DFT results

ordered Hf0.5Zr0.5ZnCuAl in P-4m2, tetragonal
functional: HSE06 hybrid DFT
remark: doubtful: it includes the strain energy of another functional's geometry
formation energy: -0.23 eV/atom